First-principles data

Calculations on Al3 As1 Ga1 P1 Sb2 in Pm with DFT (r2SCAN) yield a unit cell volume of 201.8 Å³, a number of formula units Z of 1 and a volume per atom of 25.22 Å³.

With DFT (r2SCAN), we obtain for Mo in Im-3m a unit cell volume of 31.38 Å³, a number of atoms in the cell of 2 and a volume per atom of 15.69 Å³.

Calculations on Cs2NaInCl6 in Fm-3m with PBEsol+U+D3(BJ) yield a volume of the unit cell (40 atoms) of 1101 Å³ and a volume per atom of 27.52 Å³.

Calculations on Ag2 Cd1 Se2 Si1 Te2 in Pc with DFT (r2SCAN) yield a volume of the unit cell of 455.6 Å³ and a number of formula units Z of 2.

Calculations on As3 P1 Si2 Zn2 in C2 with DFT (r2SCAN) yield a volume of the conventional unit cell (16 atoms) of 332.5 Å³ and a volume per atom of 20.78 Å³.

Calculations on Ag2 Ca1 O4 in Pbcm with DFT (r2SCAN) yield a unit-cell volume of 364.6 Å³ and a number of formula units Z of 4.

Calculations on Hf1 O3 Ta4 V1 in Pmmn with DFT-PBE yield a volume of the conventional unit cell of 261.0 Å³ and a number of formula units Z of 2.

Calculations on Ce3Ru2In3 in C2/m with DFT (r2SCAN) yield a volume of the unit cell of 394.4 Å³ and a number of atoms in the cell of 16.

Calculations on O11 Te4 Y2 in C2/c with DFT (r2SCAN) yield a unit cell volume (Z = 4) of 989.4 Å³.

Calculations on hawleyite (CdS) with Stillinger-Weber (force field) yield a cell volume (Z = 4) of 198.7 Å³.

Calculations on Al2 As3 In6 Sb5 in Cm with PET-OMat-S (machine-learned potential) yield a unit cell volume of 1028 Å³ and a number of atoms in the cell of 32.

Calculations on PbSc2O4 in Cmcm with DFT (r2SCAN) yield a unit cell volume (28 atoms) of 363.4 Å³.